DFT results

| crystal | space group | theory | result |
|---|---|---|---|
| CuNi$_{15}$Ti$_{4}$ | P4/mmm, no. 123 | r²SCAN | electrons per atom (filled shells, Ti 3d) 3.0; band centre from the Fermi level (filled shells, Ti 3d) -2.86 eV; electrons per atom (filled shells, Ni 3d) 8.8; band centre from the Fermi level (filled shells, Ni 3d) -2.15 eV; electrons per atom (filled shells, Cu 3d) 9.7; band centre from the Fermi level (filled shells, Cu 3d) -2.78 eV |
| Ce$_{2}$PO$_{2}$ | P-3m1, no. 164 | r²SCAN | field gradient Vzz (P) 0.14 ×10²¹ V/m²; field gradient's asymmetry (P) 0.00; field gradient Vzz (O) -1.07 ×10²¹ V/m²; field gradient's asymmetry (O) 0.00; quadrupole coupling size (O) 0.661 MHz; highest NQR line (O) 0.198 MHz |